DFT results

Q: What does PBEsol give for a neutral barium interstitial in Ba3YFe2O9 [P-3m1, trigonal] (supercell size: 30 atoms)?
A: The density of states within about 0.4 eV of the Fermi energy is 0.392 states/eV per atom, the spin polarization P close to the Fermi level is -55.85 %, the total spin moment m_s of the cell is 8.256 μ_B and the highest spin moment of any atom is 1.662 μ_B.

Q: What does r2SCAN+rVV10 with HSE06 band edges give for a vanadium dopant on a magnesium site in MgGeTe2 [R-3m, rhombohedral] (in the growth limit that most favours this defect)?
A: The defect formation enthalpy with the Fermi energy at midgap is 0.37 eV.

Task: estimate the r2SCAN result for pentlandite-type Co8RhS8.
Answer: Co–S nearest-neighbor distance 2.11 angstrom and Rh–S nearest-neighbor distance 2.40 angstrom

Q: What does LDA give for Pb2SnS3 [Pmmn, orthorhombic]?
A: The theoretical energy gap is 0.59 eV.